DFT results

crystal	space group	case	functional	remark	result
FeCaSbO₅	C2/c, monoclinic	-	HSE06	-	calculated band gap 4.0 eV
ordered Cd₀.₈Hg₀.₂Te(010)	Cm, monoclinic	9.2 Å thick layer	Stillinger-Weber (force field)	-	surface energy 0.6 J/m²
Co₁₄Ca₂B	P4₂/mnm, tetragonal	-	r²SCAN	-	density 7.06 g/cm³; cohesive energy 4.51 eV/atom; states at Fermi level 0.59 per eV per atom
Bi₂Y₃Sb	P3̄m1, trigonal	-	r2SCAN+rVV10	-	colour CIELAB (L*) 70; colour CIELAB (a*) 0.00; colour CIELAB (b*) 1; colour CIELAB (C*) 1
TaTi₃C₄	Cmmm, orthorhombic	-	r²SCAN	-	root-mean-square Fermi velocity 7.10 10⁵ m/s; plasma frequency along a 5.30 eV; plasma frequency along b 5.30 eV; plasma frequency along c 5.28 eV
Bi₂AlY₅	Pbam, orthorhombic	-	r2SCAN+rVV10	-	quadrupole coupling size (Bi) 66.2 MHz; highest NQR line (Bi) 11.0 MHz
LiBH₄·H₂O	P2₁/c, monoclinic	-	r2SCAN+rVV10	-	elastic constant (C11) 23.7 GPa; elastic constant (C12) 12.1 GPa; elastic constant (C13) 13.0 GPa; elastic constant (C22) 21.5 GPa; elastic constant (C23) 8.5 GPa; elastic constant (C33) 18.4 GPa
NbCrP	Pnma	-	r²SCAN	metallic, and in good metals electrons carry most of the heat	bulk over shear modulus 1.61; longitudinal sound speed 7.39 km/s; transverse sound speed 4.31 km/s; mean sound speed 4.78 km/s; Debye temperature 596 K; minimum lattice thermal conductivity 1.6 W/(m K)
SbI₃Br₂Cl₆	P1̄, triclinic	-	r2SCAN+rVV10	-	energy above hull 0.0 meV/atom; cohesive energy 2.03 eV/atom; density 3.70 g/cm³; formation energy with spin-orbit coupling -0.527 eV/atom
ordered Mg₀.₅Cd₀.₂₅Zn₀.₂₅O	I4̄2m, tetragonal	for T = 300 K	r²SCAN	-	lattice thermal conductivity (a) 26 W/(m K); lattice thermal conductivity (b) 26 W/(m K); lattice thermal conductivity (c) 14 W/(m K)
CoFeB	Fmmm, orthorhombic	-	r²SCAN	-	colour CIELAB (L*) 78; colour CIELAB (a*) 2; colour CIELAB (b*) 0.00; colour CIELAB (C*) 2
Pd₅Ti₃	P4/mmm, tetragonal	point defect Mg_Pd (next to 5 Pd and 5 Ti), 1/20 substitution	PBEsol	-	substitution energy 0.6 eV
NiY₆Si₂S₁₄	P3, trigonal	-	r²SCAN	-	shear modulus 34.2 GPa; Young's modulus 88.5 GPa; Poisson ratio 0.29; density 3.85 g/cm³; hydrostatic bulk modulus 70.3 GPa; universal anisotropy index 1.0
SeOF₂	Pca2₁, orthorhombic	-	HSE06	-	calculated band gap 5.5 eV
SrV2Al9	P6/mmm	-	r²SCAN	-	density of states within about 0.4 eV of the Fermi level 0.447 states/eV per atom
Sn₂MgCe	I4̄2m, tetragonal	-	r²SCAN	-	magnetisation 0.11 T; spin polarisation at Fermi level 41 %
MoV	Imma, orthorhombic	-	PBEsol	-	Poisson's ratio (Hill average) 0.341; longitudinal speed of sound in a polycrystal 6.387 km/s; transverse speed of sound in a polycrystal 3.136 km/s; elastic Debye temperature 434.4 K
MoAu₂PtO₆	Cmmm, orthorhombic	-	r²SCAN	-	volume 12 Å³ per atom
Sc7Ru2Te2	Imm2	-	r²SCAN	-	mean Bader basin volume (Sc) 13.4 Å³; mean Bader basin volume (Ru) 37.3 Å³; mean Bader basin volume (Te) 36.9 Å³
SrTiO₃(110) [Pm3̄m]/CdTe(110) [F4̄3m] junction	-	-	r2SCAN+rVV10	-	work of separation 0.323 J/m²; shortest distance across 2.27 Å; interface dipole -0.216 eV
Zr6AgP2	P-62m	-	PET-OMat-S (machine-learned potential)	-	bulk modulus 123 GPa
kotoite-type Mg₃B₂O₆	-	point defect V_B	HSE06	-	transition level above valence band (+2/+1) 0.12 eV; transition level below conduction band (+2/+1) 7.15 eV; transition level above valence band (+1/-1) 2.67 eV; transition level below conduction band (+1/-1) 4.59 eV; transition level above valence band (-1/-2) 3.58 eV; transition level below conduction band (-1/-2) 3.68 eV
RaH₂Cl₄	Fddd, orthorhombic	-	r2SCAN+rVV10	-	volume 26 Å³ per atom
HfSiO₄	I4₁/amd, tetragonal	uniaxially strained by +1.5% along [001], zero transverse strain	r2SCAN+rVV10	-	energy relative to the unstrained cell 3.667 meV/atom; uniaxial stress, positive in tension 7.178 GPa